Calculated properties

r2SCAN+U predicts that Ti6VTc3O20 (space group I4_1md) has a mass density of 4.98 g/cc.
r2SCAN+rVV10 predicts that YInHfTe5 (space group P2_1/m) has a mass density of 6.07 g/cc, an energy above the lowest-energy combination of other phases of 38 meV per atom and a cohesion energy of 4.26 eV atom⁻¹.
DFT-r2SCAN gives Sc2NiAg (space group P4/mmm) a mass density of 6.01 g/cc, an energy above the lowest-energy combination of other phases of 2 meV per atom, a cohesion energy of 4.26 eV atom⁻¹ and a density of states at the Fermi level of 0.72 per eV per atom.
r2SCAN+rVV10 predicts that amorphous S84Sb16 (remark: a learned potential made the glass) has a ρ of 2.833 g/cc, an E of 13.1 GPa and a mean nearest-neighbour bond distance of 2.261 Å.
r2SCAN+rVV10 gives MgZrZn2 (space group P4/mmm) a mass density of 5.80 g/cc, an energy above the lowest-energy combination of other phases of 48 meV per atom, a cohesion energy of 3.03 eV atom⁻¹ and a density of states at the Fermi level of 0.37 per eV per atom.
r2SCAN+U gives Sc2V3O8 (space group P-1) a mass density of 4.34 g/cc and an energy above the lowest-energy combination of other phases of 9 meV per atom.
DFT-r2SCAN predicts that Ir4Al5Ge (space group Cmmm) has a mass density of 11.50 g/cc, a nearest-neighbor distance averaged over all atoms of 2.597 Å, a length of lattice vector a of 4.537 Å, a cell length b of 13.69 Å, a c-axis length of 4.540 Å and an average distance from the Ir site to its 14 nearest neighbors of 2.828 Å.
Measurements on SrSnO3 (orthorhombic, Pnma) find a density of 6.56 g/cm³ (powder, X-ray density). DFT-r2SCAN predicts that SrSnO3 (space group C2/c) (remark: elastically unstable) has a mass density of 5.55 g/cc.
DFT-r2SCAN gives CdBe2O3 (space group Pm) a mass density of 5.42 g/cc, an energy above the lowest-energy combination of other phases of 52 meV per atom and a cohesion energy of 5.22 eV atom⁻¹.
DFT-r2SCAN predicts that Mn2CoRu5 (space group Pmm2) has a mass density of 10.62 g/cc, an energy above the lowest-energy combination of other phases of 134 meV per atom, a cohesion energy of 5.28 eV atom⁻¹ and a density of states at the Fermi level of 0.85 per eV per atom.
DFT-r2SCAN gives CrFe2NiB4 (space group Pmma) a mass density of 6.84 g/cc, an energy above the lowest-energy combination of other phases of 11 meV per atom, a cohesion energy of 5.58 eV atom⁻¹ and a density of states at the Fermi level of 0.36 per eV per atom.
r2SCAN+rVV10 predicts that amorphous Ge0.63Nb0.29Ti0.08O2.145 (remark: a learned potential made the glass; the cells have voids) has a ρ of 3.80 g/cc.